DFT results

## Ca2Pd5Ge2 [P4/mmm]
r2SCAN meta-GGA results
absorption of a small sphere in water (400 to 700 nm): 23 μm²/μm³
absorption of a small sphere in water (700 to 1350 nm): 5.3 μm²/μm³

## ZnMn3F8 [C222]
r2SCAN+U results
electron density of states mass: 0.36 m_e
effective density of conduction states at 300 K: 5.4e+18 per cm³
distance to the next conduction band of its spin: 2.17 eV
distance to the conduction bottom of the other spin: 0.22 eV
hole mass: 38 m_e
hole density of states mass: 20 m_e

## K2CdMnBr6 [P21/c]
r2SCAN+U+rVV10 results
net moment: 0.00 μB/atom

## Hf2CuGe2 [C2/m]
r2SCAN meta-GGA results
field gradient Vzz (Cu): -1.84 ×10²¹ V/m²
field gradient's asymmetry (Cu): 0.73
quadrupole coupling size (Cu): 9.80 MHz
highest NQR line (Cu): 5.32 MHz

## K2ThBr6 [P-31m], -2% strain applied along the [11-20] axis
HSE06+D3(BJ) results
remark: doubtful: the k-points may have missed a band edge, or a crossing of bands
computed band gap: 5.57 eV

## β-MgSO4, C substitutional on O (CO), on the 8d position, fractional coordinates 0.12, 0.07, 0.34
DD-RSH-CAM results
transition level above valence band (-1/-2): 7.00 eV
transition level below conduction band (-1/-2): 3.84 eV

## wolframite-type GaTaO4, (010) surface, t_film = 5.6 Å
HSE06 hybrid DFT results
remark: doubtful: the cells may differ in a second way, such as a distortion that only some of them made, so their differences needn't come from the stated change
surface ionization energy: 8.50 eV

## HfSnO4 [I41/amd]
r2SCAN meta-GGA results
volume: 13.0 Å³/atom

## La2MgIr4As3 [P-4m2]
r2SCAN meta-GGA results
interband ε2 (3 eV): 15
interband ε2 (5 eV): 9.2

## HfSnSi2O7 [C2], Sn vacancy defect (VSn)
r2SCAN with HSE06 band edges results
remark: further charges may be stable
unpaired electrons (charge +2): 0.00
unpaired electrons (charge -1): 1
unpaired electrons (charge -2): 0.00

## CaAlTaO5 [C2/c], Ta vacancy
r2SCAN with HSE06 band edges results
emission width at 300 K (electron capture at charge -4): 0.68 eV

## Tb3Mn2C6 [P63/m]
r2SCAN meta-GGA results
Curie temperature without 4f moments: 765 K
mean field temperature without 4f moments: 1150 K
Curie Weiss temperature without 4f moments: 1120 K
magnon bandwidth: 543 meV

## CaMgAuAl [Cmc21]
r2SCAN meta-GGA results
states at the Fermi level per eV per atom of its element (Ca 3d): 0.42
states at the Fermi level per eV per atom of its element (Au 5d): 0.062
states at the Fermi level per eV per atom of its element (Al 3p): 0.60

## SrScPt2Ga [I-4m2]
r2SCAN meta-GGA results
states at Fermi level with spin-orbit coupling: 0.52 per eV per atom

## film of Rh(110) [Fm-3m] on GaP(110) [F-43m]
r2SCAN+rVV10 results
remark: this method failed a lab check: work of separation
work of separation: 3.48 J/m²

## Li2CuO2 [Immm]
r2SCAN + spin-orbit coupling results
orbital moments (spins along a, Cu): 0.021 μB
orbital moments (spins along c, Cu): 0.021 μB

## CrNiRh2 [P4/mmm]
r2SCAN meta-GGA results
permittivity at 633 nm (ε1): -2.5
permittivity at 633 nm (ε2): 43

## Zr5Si3N [P63/mcm]
anisotropic Eliashberg theory in r2SCAN results
superconducting temperature by anisotropic Eliashberg theory in r2SCAN, with any correction for spin-orbit coupling: 0.6 K

## Ba3SrOs2O9 [P-3m1]
r2SCAN meta-GGA results
electron density of states mass: 3.7 m_e
effective density of conduction states at 300 K: 1.8e+20 per cm³
distance to the next conduction band of its spin: 0.21 eV
hole mass: 2.6 m_e
hole density of states mass: 6.3 m_e
effective density of valence states at 300 K: 4e+20 per cm³

## MgRuF6 [R-3]
HSE06 hybrid DFT results
computed band gap: 2.54 eV

## Li3CeTh2Te6 [C2/m]
r2SCAN+rVV10 results
electrons per atom (filled shells, Te 5s): 1.7
band centre from the Fermi level (filled shells, Te 5s): -11.85 eV
electrons per atom (filled shells, Te 5p): 4.6
band centre from the Fermi level (filled shells, Te 5p): -3.50 eV

## a-Al0.75Sr0.25O1.375
r2SCAN+rVV10 results
remark: a learned potential made the glass
Cahill-Pohl minimum thermal conductivity at 300 K: 1.1 W/(m K)
Cahill-Pohl minimum thermal conductivity at high temperature: 1.3 W/(m K)
longitudinal speed of sound: 5.96 km/s
transverse speed of sound: 3.31 km/s

## Sc4Zr3NbN8 [I4/mmm]
r2SCAN meta-GGA results
shear modulus: 181 GPa
Young's modulus: 437 GPa

## C8H10N8O4Zn2 [C2/c]
r2SCAN+rVV10 results
electron density of states mass: 5.1 m_e
effective density of conduction states at 300 K: 2.9e+20 per cm³
distance to the next conduction band: 0.00 eV
hole mass: 20 m_e
hole density of states mass: 14 m_e
effective density of valence states at 300 K: 1.3e+21 per cm³

## Ag2Pt3O8 [C2/m]
r2SCAN meta-GGA results
elastic constant (C11): 115 GPa
elastic constant (C12): 78.8 GPa
elastic constant (C13): 88.1 GPa
elastic constant (C22): 256 GPa
elastic constant (C23): 93.8 GPa
elastic constant (C33): 198 GPa

## NaHg2O2I [P6222]
r2SCAN shifted to the HSE06 gap results
computed onset above band gap: 0.86 eV
onset of direct absorption at 10 per μm: 3.73 eV
direct absorption at 589 nm: 0.00 per μm
efficiency of an ideal solar cell 0.5 μm thick by direct absorption: 2.5 %

## Co3CuSb12 [R-3]
r2SCAN meta-GGA results
resistivity times mean free path along worst axis: 52.3 ×10⁻¹⁶ Ω m²

## K4Ca(CN2)3 [Im-3m]
r2SCAN meta-GGA results
energy above hull: 41 meV/atom
cohesive energy: 4.77 eV/atom
density: 2.36 g/cm³

## BaBS3 [P1]
r2SCAN+rVV10 results
electron density of states mass: 1.3 m_e
effective density of conduction states at 300 K: 3.8e+19 per cm³
distance to the next conduction band: 0.86 eV
hole mass: 2.1 m_e
hole density of states mass: 2.6 m_e
effective density of valence states at 300 K: 1e+20 per cm³

## YGaAl4 [Immm]
r2SCAN meta-GGA results
mean Bader basin volume (Y): 15.6 Å³
mean Bader basin volume (Ga): 20.3 Å³
mean Bader basin volume (Al): 19.4 Å³

## Th3N4 [R-3m], n-type carriers
HSE06 + spin-orbit coupling results
highest power factor over relaxation time (300 K): 21 ×10¹⁰ W/(m K² s)
highest power factor over relaxation time (600 K): 49 ×10¹⁰ W/(m K² s)
highest power factor over relaxation time (900 K): 70 ×10¹⁰ W/(m K² s)

## Yb2O2(CO3) [Cmcm]
r2SCAN meta-GGA results
sizes of spin moments (with spin-orbit coupling, Yb): 0.84 μB